Computed values

SnCeLi<sub>2</sub>Br<sub>8</sub> (space group P-1, No. 2)
functional: r2SCAN+rVV10
shortest Li–Br distance: 2.49 Å
shortest Ce–Br distance: 2.75 Å
shortest Sn–Br distance: 2.90 Å

RbI<sub>3</sub>O<sub>8</sub> (space group P-4, No. 81)
functional: r2SCAN+rVV10
shortest I–O distance: 1.79 Å
shortest Rb–O distance: 2.72 Å

AlRhFeTi (space group F-43m, No. 216)
functional: r²SCAN
shortest Fe–Al distance: 2.57 Å
shortest Ti–Fe distance: 2.57 Å
shortest Ti–Rh distance: 2.57 Å

RhKF<sub>5</sub> (space group Imma, No. 74)
functional: r²SCAN
shortest Rh–F distance: 1.89 Å
shortest K–F distance: 2.67 Å

PaMnKO<sub>5</sub> (space group C2/c, No. 15)
functional: r2SCAN+U
shortest Mn–O distance: 1.78 Å
shortest Pa–O distance: 2.12 Å
shortest K–O distance: 2.58 Å

Y2Ag2Ga3 (space group Cmcm)
functional: r²SCAN
first-neighbor distance r(Ga–Ga): 2.41 Å
shortest Ag–Ga distance: 2.61 Å
shortest Y–Ga distance: 3.06 Å

ZrTi2Pd4Sb4 (space group Pm)
functional: r²SCAN
shortest Pd–Sb distance: 2.59 Å
shortest Ti–Sb distance: 2.74 Å
shortest Zr–Pd distance: 2.91 Å

AgF (argentous fluoride) (space group P6<sub>3</sub>/mmc, No. 194)
functional: r²SCAN
shortest Ag–F distance: 2.45 Å

ZnBa<sub>2</sub> (space group I4/mmm, No. 139)
functional: r2SCAN+rVV10
shortest Ba–Zn distance: 3.47 Å

Rb3AgSn2Cl9 (space group P-3m1)
functional: r2SCAN+rVV10
shortest Sn–Cl distance: 2.62 Å
shortest Ag–Cl distance: 2.63 Å
shortest Rb–Cl distance: 3.62 Å

Ga<sub>3</sub>Pt<sub>4</sub>PdSr<sub>2</sub> (space group P-4m2, No. 115)
functional: r²SCAN
shortest Pt–Ga distance: 2.46 Å
shortest Pd–Pt distance: 2.66 Å
shortest Sr–Pt distance: 3.16 Å

Au<sub>2</sub>Pt<sub>2</sub>Sr<sub>5</sub> (space group Cmce, No. 64)
functional: r²SCAN
first-neighbor distance r(Pt–Pt): 2.81 Å
shortest Sr–Pt distance: 3.19 Å
shortest Sr–Au distance: 3.22 Å

Ga<sub>7</sub>Pt<sub>4</sub>Sr<sub>3</sub> (space group C2/m, No. 12)
functional: r²SCAN
shortest Pt–Ga distance: 2.54 Å
shortest Sr–Pt distance: 3.01 Å
shortest Sr–Ga distance: 3.12 Å

Cu<sub>6</sub>RhNi<sub>2</sub> (space group P-6m2, No. 187)
functional: r²SCAN
first-neighbor distance r(Cu–Cu): 2.38 Å
shortest Ni–Cu distance: 2.49 Å
first-neighbor distance r(Rh–Rh): 2.53 Å

Ga<sub>2</sub>ZnRh (space group Cmcm, No. 63)
functional: r²SCAN
shortest Rh–Ga distance: 2.55 Å
shortest Rh–Zn distance: 2.62 Å

ordered Mg<sub>0.5</sub>Zn<sub>2.5</sub>Ga<sub>4</sub> (space group I-4, No. 82)
functional: r²SCAN
shortest Zn–Ga distance: 2.52 Å
first-neighbor distance r(Ga–Ga): 2.60 Å
shortest Mg–Ga distance: 2.88 Å

BiSc<sub>6</sub>As<sub>2</sub>Te<sub>3</sub> (space group C2/m, No. 12)
functional: r²SCAN
shortest Sc–As distance: 2.67 Å
shortest Sc–Bi distance: 2.90 Å
shortest Sc–Te distance: 2.90 Å

In<sub>3</sub>AgCa<sub>3</sub>Si<sub>2</sub> (space group P-62m, No. 189)
functional: r²SCAN
shortest In–Si distance: 2.78 Å
shortest Ag–In distance: 2.92 Å
shortest Ca–Ag distance: 3.09 Å

GaPSe<sub>2</sub>S<sub>2</sub> (space group P1, No. 1)
functional: r2SCAN+rVV10
shortest P–S distance: 2.05 Å
shortest P–Se distance: 2.21 Å
shortest Ga–S distance: 2.30 Å

Sn<sub>2</sub>Pd<sub>4</sub>Ti<sub>3</sub> (space group P-3m1, No. 164)
functional: r²SCAN
shortest Pd–Sn distance: 2.71 Å
shortest Ti–Pd distance: 2.72 Å

Mg5InGa2 (space group Imm2)
functional: r²SCAN
first-neighbor distance r(Ga–Ga): 2.73 Å
shortest Mg–In distance: 2.95 Å

AlAgPdTi (space group F-43m, No. 216)
functional: r²SCAN
shortest Pd–Al distance: 2.73 Å
shortest Ti–Ag distance: 2.73 Å
shortest Ti–Pd distance: 2.73 Å

Hf4CuSi3 (space group Pmm2)
functional: r²SCAN
shortest Cu–Si distance: 2.35 Å
first-neighbor distance r(Si–Si): 2.44 Å
shortest Hf–Si distance: 2.69 Å

Mn<sub>7</sub>Y<sub>2</sub>B<sub>3</sub> (space group P6/mmm, No. 191)
functional: r²SCAN
shortest Mn–B distance: 2.13 Å
first-neighbor distance r(Mn–Mn): 2.60 Å
shortest Y–Mn distance: 2.99 Å